First-principles data

Crystal & Space group & Theory & Orientationally averaged effective hole mass (harmonic average) [m_e] & Highest zone-center phonon frequency of the computed cell [cm⁻¹] & Mixing enthalpy with respect to P2/m MgPb$_{2}$SnTe$_{4}$ and P2/m MgPb$_{2}$SnS$_{4}$ [meV atom⁻¹] \\
\hline
MgPb$_{2}$SnTeS$_{3}$ & Pm & r2SCAN & 0.204 & 267.7 & 18.88 \\